First-principles data

r2SCAN+rVV10 predicts that tetragonal ZnAlSn2As4 (I-42m) has a states at Fermi level with spin-orbit coupling of 0.31 per eV per atom.

PBEsol predicts that tetragonal ScMnGe (P4/nmm) has a density of states within about 0.2 eV of the Fermi level of 0.673 states/eV per atom, a spin polarisation near the Fermi level of -17.98 %, a shear modulus (Hill average) of 65.57 GPa, a Young's modulus (Hill average) of 165.9 GPa, a largest spin moment on one atom of 2.129 μB and an energy relative to the P-62m structure of -2.56 meV/atom.

r2SCAN+rVV10 and r2SCAN predicts that monoclinic C6H6CaCl2N2O (Pc) has an elastic constant (C11) of 26.3 GPa, an elastic constant (C12) of 10.1 GPa, an elastic constant (C13) of 6.9 GPa, an elastic constant (C22) of 34.0 GPa, an elastic constant (C23) of 15.2 GPa and an elastic constant (C33) of 21.9 GPa.

r2SCAN with HSE06 band edges predicts that N on O's site in Pb2B2O5 (P1) (site 1a at 0.3 0.27 0.84) has a unpaired electrons (charge +2) of 1, a unpaired electrons (charge +1) of 0.00, a unpaired electrons (charge 0) of 1 and a unpaired electrons (charge -1) of 0.00.

r2SCAN + spin-orbit coupling predicts that rhombohedral LiVF3 (R3c) has an orbital moments (spins along c, V) of -0.026 μB and an orbital moments (spins along a, V) of -0.025 μB.

r2SCAN+rVV10 gives rhombohedral Y8GaGe3Se4 (R-3m) a states at the Fermi level per eV per atom of its element (Y 4d) of 0.54, a states at the Fermi level per eV per atom of its element (Ga 4s) of 0.001, a states at the Fermi level per eV per atom of its element (Ga 4p) of 1.35, a states at the Fermi level per eV per atom of its element (Ge 4s) of 0.002, a states at the Fermi level per eV per atom of its element (Ge 4p) of 0.40 and a states at the Fermi level per eV per atom of its element (Se 4p) of 0.059.

r2SCAN gives orthorhombic TlBrO4 (Pnma) a formation energy of -0.03 eV per atom.

r2SCAN gives rhombohedral AuGaO2 (R-3m) (600 K) a cubic forces at classical thermal displacements percent of harmonic of 23, a four phonon percent of heat carrying phonons scattering of 18 and a tunnelling percent of conductivity of 3.